Simulation summary

amorphous W<sub>76</sub>Al<sub>18</sub>Nb<sub>6</sub> | r²SCAN (remark: a learned potential made the glass; some cells are partly ordered) | vibrational entropy at 300 K: 4.20 k_B per atom | zero-point energy: 31.1 meV/atom
V4CP2N in P-3m1 | PBEsol+DMFT | electronic heat capacity coefficient γ: 14.432 mJ/(mol K²)
VMo<sub>2</sub>Rh<sub>3</sub> in Cmmm | r²SCAN | energy above hull: 29 meV/atom | cohesive energy: 5.63 eV/atom | states at Fermi level: 0.63 per eV per atom | unenhanced Sommerfeld coefficient: 8.88 mJ/(mol K²) | density: 10.8 g/cm³
Pd20Sb7 with Ag on 8 of 20 Pd sites and Sn on 3 of 7 Sb sites | r²SCAN | volume change on forming from the elements: -10.26 % | heat of formation: -0.3189 eV/atom | energy above competing phases: 0.0396 eV/atom
Sc2TiAlO in P4/mmm | PBEsol+DMFT | electronic heat capacity coefficient γ: 11.255 mJ/(mol K²)
Hf<sub>2</sub>Zr<sub>2</sub>C<sub>3</sub> in C2/m | r²SCAN | energy above hull: 18 meV/atom | cohesive energy: 7.65 eV/atom | states at Fermi level: 0.30 per eV per atom | unenhanced Sommerfeld coefficient: 4.97 mJ/(mol K²) | density: 9.32 g/cm³ | formation energy with spin-orbit coupling: -0.949 eV/atom
Ag5AlS4 in I-4 | PET-MAD, harmonic, at constant volume, on a structure that the potential relaxed and DFT didn't | harmonic heat capacity at 298 K by a learned potential: 231 J/(mol K)
amorphous Ni<sub>50</sub>B<sub>38</sub>Ta<sub>12</sub> | r²SCAN (remark: a learned potential made the glass) | vibrational entropy at 300 K: 2.73 k_B per atom | zero-point energy: 58.8 meV/atom